Calculated properties

- BaAu2GeSe3S in P1: r²SCAN+rVV10 volume of the unit cell 214.5 Å³, number of formula units Z 1, volume per atom 26.81 Å³
- F9 Mn2 Pb1 Rb3 in P4/mmm: PBE+U volume of the conventional unit cell 278.9 Å³, number of formula units Z 1